According to r²SCAN, tetragonal MgRh$_{4}$Al$_{3}$ (space group I4/mmm, #139) has an energy of formation of -1.07 eV/atom.